Calculated properties

We ran r²SCAN on Al2Ni20VB6 (space group F-43m) and found that its cell volume (Z = 4) is 1116 Å³.
We ran r²SCAN on ordered Hf0.5Zr0.5Ga (space group P2_1/c) and found that its cell volume (16 atoms) is 300.2 Å³ and its volume per atom is 18.76 Å³.
When LiCdInS3 (space group Cm) is calculated with HSE06+D3, the cell volume is 536.2 Å³, the number of atoms in the cell is 24 and the volume per atom is 22.34 Å³.
When MoNbZr2C3 (space group R3m) is calculated with GGA-PBEsol, the cell volume (hexagonal axes) is 269.1 Å³ and the number of formula units Z is 3.
We ran r²SCAN on Ni6Sc12P (space group Im-3) and found that its cell volume is 707.9 Å³ and its number of atoms in the cell is 38.
We ran r²SCAN+U on Co16SiO48C15 (space group R32) and found that its cell volume (hexagonal axes) is 2273 Å³, its number of formula units Z is 3 and its volume per atom is 9.470 Å³.
When ordered Ga0.5Al1.5Te3 (space group P1) is calculated with r²SCAN+rVV10, the cell volume is 317.3 Å³, the number of atoms in the cell is 10 and the volume per atom is 31.73 Å³.
When Rh2TaMg (space group P4/mmm) is calculated with r²SCAN-L, the cell volume (Z = 1) is 62.87 Å³.